First-principles data

Formula; Space group; System; Functional; Remark; Result
SrMg2FeH8; P-3m1; at 300 K; DFT-r2SCAN; -; "lattice thermal conductivity 7.1 W/(m K); isotopically pure lattice thermal conductivity 7.3 W/(m K); lattice thermal conductivity in 100 nm grains 4.9 W/(m K); lattice thermal diffusivity 3.5 mm²/s; isochoric heat capacity 2.05 MJ/(m³ K); heat capacity weighted anharmonic linewidth percent of frequency 2.7"
BaMnO3; No. 185; -; DFT-r2SCAN; -; "mean field temperature 554 K; Curie Weiss temperature -519 K"
HfTiAg4Al2; P-6m2; -; PET-OMat-S (machine-learned potential); -; energy of formation -0.04 eV per atom
Hg2MnTe3; No. 156; -; r²SCAN+rVV10; -; "electrons per atom (filled shells, Hg 5d) 10; band centre from the valence band top (filled shells, Hg 5d) -6.98 eV; electrons per atom (filled shells, Mn 3d) 5.4; band centre from the valence band top (filled shells, Mn 3d) -3.32 eV; electrons per atom (filled shells, Te 5s) 1.9; band centre from the valence band top (filled shells, Te 5s) -11.27 eV"
HgP2H4; Cc; -; DFT-r2SCAN; -; "mean Bader charge (Hg) 0.01 e; mean Bader charge (P) 1.00 e; mean Bader charge (H) -0.50 e"
Hf2TiCrN4; No. 74; -; SevenNet-l3i5 (machine-learned potential); -; energy of formation -1.35 eV per atom
La5Cu4P4O4Cl2; I4/mmm; -; DFT-r2SCAN; -; "interband ε2 (3 eV) 8.5; interband ε2 (5 eV) 4.0"
Cu3O4; No. 88; -; r²SCAN+DMFT at 600 K; -; magnetic ions' share of the states at the poorer edge of the gap by DMFT, taken as 0 if there is no gap or a wide band sets it 0.00 %
ordered Ga0.75Al0.25N; No. 8; -; DFT-r2SCAN; -; mean electron mass 0.23 electron masses
amorphous O-La-Si (18.2 at.% La and 18.2 at.% Si, balance O); -; tantalum atom occupying a lanthanum site; DFT-HSE06; "this method missed its lab check; a learned potential made the glass"; "standard deviation over sites of the vertical level above valence band (charge +2 to +1) 0.44 eV; standard deviation over sites of the vertical level above valence band (charge +1 to +2) 0.48 eV; standard deviation over sites of the vertical level above valence band (charge 0 to +1) 1.05 eV; standard deviation over sites of the vertical level above valence band (charge -1 to 0) 0.45 eV"
AgCuS; No. 63; -; DFT-r2SCAN; -; energy of formation -0.18 eV per atom
LiCuFeSnS4; Pc; -; DFT-r2SCAN; -; bulk modulus 55 GPa